Simulation summary

| Formula | Space group | Theory | Result |
|---|---|---|---|
| Cu₈EuSi₄ | I4/m | PBE+U | conventional cell volume 402.0 Å³; number of formula units Z 2 |
| Ir₂MnMg | R3̄m | CHGNet 0.3.0 (machine-learned potential) | conventional cell volume (hexagonal axes, Z = 3) 171.1 Å³ |
| Al₃Ga₄Mg | P4/mmm | DFT (PBEsol) | conventional cell volume (8 atoms) 137.0 Å³ |
| LuLiS₂ | R3̄m | DFT (PBE) | conventional cell volume (hexagonal axes, 12 atoms) 234.8 Å³ |
| NiCu2Al3 | P-3m1 | DFT (r2SCAN) | conventional cell volume 74.67 Å³; number of formula units Z 1; volume per atom 12.44 Å³ |
| Ni₈MoCr | P4/m | DFT-LDA | conventional cell volume (Z = 1) 105.2 Å³ |
| BiAu₂Cs₂ | P3̄m1 | r²SCANh | conventional cell volume (Z = 2) 406.6 Å³ |
| Al₃Rh₂Ti | P4/mmm | optB88-vdW | conventional cell volume 86.60 Å³; number of atoms in the cell 6 |
| Ga₃AlCa₆As₈ | P1 | DFT (PBEsol) | conventional cell volume 425.7 Å³; number of formula units Z 1 |
| NbLi₅O₅ | C2/m | DFT (PBEsol) | conventional cell volume 211.5 Å³; number of formula units Z 2; volume per atom 9.614 Å³ |
| FeMnKF₇ | Imma | r²SCAN+U | conventional cell volume (Z = 4) 595.6 Å³ |
| Ga₂MgCa₅ | I4/mcm | DFT (r2SCAN) | conventional cell volume (Z = 4) 1015 Å³ |
| NiAuSn2 | Pmmn | r²SCAN+rVV10 | conventional cell volume (8 atoms) 157.3 Å³ |
| PdCs₂I₂Br₄ | I4/mmm | TPSS | conventional cell volume (Z = 2) 687.5 Å³ |
| wurtzite boron phosphide | - | BLYP | conventional cell volume 48.49 Å³; number of atoms in the cell 4 |
| WVLaKO₆ | R3̄ | hybrid DFT (HSE06) | conventional cell volume (hexagonal axes, 60 atoms) 748.2 Å³ |